compound	symmetry	method	result
BiLuO₄	P2/c	DFT-r2SCAN	elastic constant (C44) 34.7 GPa; elastic constant (C55) 7.1 GPa; elastic constant (C66) 22.8 GPa; elastic constant (C15) 18.6 GPa; elastic constant (C25) 15.4 GPa; elastic constant (C35) -5.8 GPa
Ca₃CuRh₂	P4/mmm	DFT-r2SCAN	elastic constant (C11) 96.5 GPa; elastic constant (C12) 37.5 GPa; elastic constant (C13) 49.3 GPa; elastic constant (C33) 82.9 GPa; elastic constant (C44) 33.4 GPa; elastic constant (C66) 27.3 GPa
C₄H₁₀CaN₈O₆	P1̄	r²SCAN+rVV10	elastic constant (C44) 28.6 GPa; elastic constant (C55) 10.0 GPa; elastic constant (C66) 18.6 GPa; elastic constant (C14) -3.9 GPa; elastic constant (C15) 0.8 GPa; elastic constant (C16) -5.3 GPa
Sr₂Sn(Se₄)(OH)₆·6H₂O	P1̄	r²SCAN+rVV10	elastic constant (C24) -2.3 GPa; elastic constant (C25) -2.4 GPa; elastic constant (C26) 0.3 GPa; elastic constant (C34) 0.6 GPa; elastic constant (C35) -3.6 GPa; elastic constant (C36) 2.0 GPa
GeNbNi	Pnma	DFT-r2SCAN	elastic constant (C11) 320 GPa; elastic constant (C12) 169 GPa; elastic constant (C13) 113 GPa; elastic constant (C22) 287 GPa; elastic constant (C23) 180 GPa; elastic constant (C33) 312 GPa
Y2PtIn	P4/mmm	DFT-r2SCAN	elastic constant (C11) 125 GPa; elastic constant (C12) 57.4 GPa; elastic constant (C13) 67.0 GPa; elastic constant (C33) 91.1 GPa; elastic constant (C44) 40.4 GPa; elastic constant (C66) 35.3 GPa
AgGa₄La₅	P4/mmm	DFT-r2SCAN	elastic constant (C11) 77.5 GPa; elastic constant (C12) 41.2 GPa; elastic constant (C13) 46.0 GPa; elastic constant (C33) 75.1 GPa; elastic constant (C44) 33.4 GPa; elastic constant (C66) 41.2 GPa
TaRhB3	Cmcm	DFT-r2SCAN	elastic constant (C11) 508 GPa; elastic constant (C12) 197 GPa; elastic constant (C13) 212 GPa; elastic constant (C22) 614 GPa; elastic constant (C23) 183 GPa; elastic constant (C33) 546 GPa
K2Mn3V2O8(OH)2	C2/m	r²SCAN+U	elastic constant (C46) -3.9 GPa
CrMn₃O₂₄P₆Te₂	P1	r²SCAN+U	elastic constant (C11) 78.3 GPa; elastic constant (C12) 8.7 GPa; elastic constant (C13) 23.8 GPa; elastic constant (C22) 80.2 GPa; elastic constant (C23) 40.3 GPa; elastic constant (C33) 79.7 GPa
CuNi₃Si₆	R3̄m	DFT-r2SCAN	elastic constant (C11) 278 GPa; elastic constant (C12) 129 GPa; elastic constant (C13) 69.3 GPa; elastic constant (C33) 334 GPa; elastic constant (C44) 61.9 GPa; elastic constant (C14) -8.7 GPa
Au₄HfSn₄Zr₂	I4̄2m	DFT-r2SCAN	elastic constant (C11) 146 GPa; elastic constant (C12) 86.6 GPa; elastic constant (C13) 82.3 GPa; elastic constant (C33) 141 GPa; elastic constant (C44) 51.3 GPa; elastic constant (C66) 56.4 GPa
Ag₄MgY₃	P4/mmm	DFT-r2SCAN	elastic constant (C11) 97.0 GPa; elastic constant (C12) 50.2 GPa; elastic constant (C13) 59.3 GPa; elastic constant (C33) 90.5 GPa; elastic constant (C44) 28.4 GPa; elastic constant (C66) 18.8 GPa
ZrIrSn	P-62m	DFT-r2SCAN	elastic constant (C11) 272 GPa; elastic constant (C12) 145 GPa; elastic constant (C13) 126 GPa; elastic constant (C33) 224 GPa; elastic constant (C44) 80.8 GPa
RbMgScTe3	P21/m	r²SCAN+rVV10	elastic constant (C44) 16.7 GPa; elastic constant (C55) 13.5 GPa; elastic constant (C66) 19.8 GPa; elastic constant (C15) -0.3 GPa; elastic constant (C25) 1.5 GPa; elastic constant (C35) 7.3 GPa
PdZn2	C2/c	DFT-r2SCAN	elastic constant (C46) -9.1 GPa
C₅H₁₂Br₃Cu₂N	P1̄	r²SCAN+rVV10	elastic constant (C11) 30.0 GPa; elastic constant (C12) 13.1 GPa; elastic constant (C13) 14.7 GPa; elastic constant (C22) 24.9 GPa; elastic constant (C23) 9.7 GPa; elastic constant (C33) 18.0 GPa
AsHNa₄O₅	Pnma	DFT-r2SCAN	elastic constant (C11) 78.2 GPa; elastic constant (C12) 32.0 GPa; elastic constant (C13) 29.6 GPa; elastic constant (C22) 107 GPa; elastic constant (C23) 34.4 GPa; elastic constant (C33) 89.0 GPa
BaZnTiSe4	P4/nbm	r²SCAN+rVV10	elastic constant (C11) 55.2 GPa; elastic constant (C12) 17.1 GPa; elastic constant (C13) 17.3 GPa; elastic constant (C33) 73.4 GPa; elastic constant (C44) 16.4 GPa; elastic constant (C66) 13.1 GPa
Al₄AuPt₃Y₂	P4̄m2	DFT-r2SCAN	elastic constant (C11) 159 GPa; elastic constant (C12) 107 GPa; elastic constant (C13) 120 GPa; elastic constant (C33) 176 GPa; elastic constant (C44) 43.0 GPa; elastic constant (C66) 22.3 GPa
MgO₆VY₂	C2/m	r²SCAN+U	elastic constant (C46) -5.3 GPa
MgNi₄Sn₆	I4̄2m	DFT-r2SCAN	elastic constant (C11) 130 GPa; elastic constant (C12) 82.4 GPa; elastic constant (C13) 61.1 GPa; elastic constant (C33) 164 GPa; elastic constant (C44) 34.3 GPa; elastic constant (C66) 24.6 GPa
Hg₃I₂S₂	Imma	r²SCAN+rVV10	elastic constant (C44) 10.5 GPa; elastic constant (C55) 13.3 GPa; elastic constant (C66) 11.2 GPa
BaAl2As2	P21/c	r²SCAN+rVV10	elastic constant (C11) 83.8 GPa; elastic constant (C12) 17.4 GPa; elastic constant (C13) 36.1 GPa; elastic constant (C22) 70.7 GPa; elastic constant (C23) 35.5 GPa; elastic constant (C33) 77.5 GPa